Computed values

r2SCAN+rVV10 gives C6H9N7O3 [P-1] a unit cell volume of 448.0 Å³ and a number of formula units Z of 2. r2SCAN meta-GGA predicts that hexagonal Mg2CdAs2 (magnesium cadmium arsenide) [P6_3mc] has a unit cell volume of 244.0 Å³, a number of formula units Z of 2 and a volume per atom of 24.40 Å³.